First-principles data

With r2SCAN+rVV10, we obtain for ScSe3 in #63 a spectral extent of optical hyperbolicity of 1.92 eV and a ⟨ε2^inter⟩ (800–2500 nm) of 16.

Calculations on PdCoFe4 in #123 with WC yield a magnetization M of 2.14 μ_B/atom.

With r2SCAN+rVV10, we obtain for C10H16N2S4 in #2 a Pugh ratio (K/G) of 2.58, a vl of 3.36 km s⁻¹, a vt of 1.70 km s⁻¹, an average sound velocity of 1.91 km s⁻¹, a Debye temperature θD of 263 K and a glass limit of κ_lat of 0.81 W/m·K.

Calculations on Ta2W3Ni in #166 with mBEEF (remark: doubtful: it includes the strain energy of another functional's geometry) yield a formation energy from the elements of 0.07 eV/atom.

With Hartree-Fock, we obtain for neutral antisite Rh on the Li sublattice (Rh_Li) in layered LiRhO2 (28 atoms/cell) a calculated largest spacing between adjacent energy levels near the Fermi level of 11.08 eV and a calculated E_gap (HOMO-LUMO) of 11.08 eV.

Calculations on antiperovskite Sc3SnC with r2SCAN yield a phonon cut-off frequency ν_max of 564 cm^-1, a centroid of the phonon DOS of 255 cm^-1, an equivalent Debye temperature for the first phonon frequency moment of 490 K, a largest gap in the phonon spectrum of 119 cm^-1, a ZPVE of 47.5 meV per atom and a constant-volume specific heat capacity at 298 K of 0.405 J g⁻¹ K⁻¹.

With r2SCAN with spin–orbit coupling, we obtain for C26H16N6 in #2 a spin splitting ΔEVB of 0.00 meV, a spin-splitting parameter α of the valence band of 0.00 eV Å, a CB spin splitting of 0.00 meV and a conduction-band spin-splitting coefficient α of 0.00 eV Å.

Calculations on Si2CGe in #31 (uniaxial strain ∥ [010]: +2.4%) with r2SCAN yield a maximum first-shell bond length around silicon of 1.995 angstrom and an average Poisson strain of -0.938 %.